F(O) in NASICON-type RbSn2(PO4)3 (Wyckoff site 18f, x = 0.03, y = 0.83, z = 0.1) was studied in r2SCAN with HSE06 band edges, where its number of unpaired spins in charge state +1 equals 0.00, its number of unpaired spins in charge state 0 equals 1 and its number of unpaired spins in charge state -1 equals 0.00.
Within r2SCAN+rVV10, La3CoTe (P63/m) is found to have a modulus of the cobalt nuclear quadrupole coupling e²Qq/h of 49.3 MHz, a highest Co NQR frequency of 10.6 MHz, an EFG Vzz (Te) of -1.05 ×10²¹ V/m² and a tellurium electric field gradient (EFG) asymmetry parameter of 0.02.
the (100) Rh8Sn surface (I4/mmm) (8.1 Å thick film) was studied in PET-OMat-S (machine-learned potential), where its surface formation energy equals 2.11 J/m2.
P-62m TaN(11-20) on P21/c ZrO2(110) was studied in r2SCAN+rVV10 with HSE06 band edges (remark: this method failed a lab check: a barrier's change between two metals on one substrate), where its n-type barrier height equals 2.69 eV and its p-type barrier height equals 2.51 eV.
the (010) Ti5Ge surface (Cmmm) (6.4 Å thick film) was studied in r²SCAN, where its density of states N(E) averaged over approximately EF ± 0.2 eV equals 1.939 states/eV per atom.
Holes in LiTlHPO3 (C2) was studied in HSE06 with spin–orbit coupling, where its S (300 K, doping 1e+18 cm⁻³) equals 708 uV/K, its S (300 K, doping 1e+19 cm⁻³) equals 510 uV/K, its S (300 K, doping 1e+20 cm⁻³) equals 313 uV/K and its S (300 K, doping 1e+21 cm⁻³) equals 130 uV/K.
Within r²SCAN, the (10-10) Zr5ZnSb3 surface (P63/mcm) (Sb-terminated, with Zr beneath) is found to have a work function φ of 4.12 eV.
NaCa2SbBr8 (P2/m) was studied in r2SCAN+rVV10, where its mh at 18° to the (001) plane normal equals 0.69 m_e, its hole effective mass at 18 degrees from the crystallographic a direction equals 2.3 m_e and its effective hole mass parallel to b equals 2.9 m_e.